First-principles data

Calculations on the 119Sn Mössbauer effect in Rb2Sn(IO3)6 (R-3, #148) with r2SCAN yield a Sn Mössbauer shift δ (w.r.t. CaSnO3 or SnO2) of -0.01 mm/s, a Sn Mössbauer ΔEQ of 0.10 mm/s, a Vzz at the Sn nucleus of -1.22 ×10²¹ V/m² and an asymmetry parameter of the electric field gradient at Sn of 0.00.
Calculations on the 119Sn Mössbauer effect in ε-Cu3Sn (Pmmn, #59) with r2SCAN yield a Sn Mössbauer shift δ (w.r.t. CaSnO3 or SnO2) of 1.60 mm/s, a Sn Mössbauer ΔEQ of 0.14 mm/s, a Vzz at the Sn nucleus of -1.64 ×10²¹ V/m² and an asymmetry parameter of the electric field gradient at Sn of 0.30.
With r2SCAN, we obtain for the 119Sn Mössbauer effect in Au-Al-Sn compound AuAlSn (P4/nmm, #129) a Sn Mössbauer shift δ (w.r.t. CaSnO3 or SnO2) of 2.66 mm/s, a Sn Mössbauer ΔEQ of 0.97 mm/s, a Vzz at the Sn nucleus of -11.7 ×10²¹ V/m² and an asymmetry parameter of the electric field gradient at Sn of 0.00.
With r2SCAN, we obtain for the 119Sn Mössbauer effect in NiSnS (nickel tin sulfide) (Pca21, #29) a Sn Mössbauer shift δ (w.r.t. CaSnO3 or SnO2) of 2.22 mm/s, a Sn Mössbauer ΔEQ of -1.27 mm/s, a Vzz at the Sn nucleus of 15.0 ×10²¹ V/m² and an asymmetry parameter of the electric field gradient at Sn of 0.33.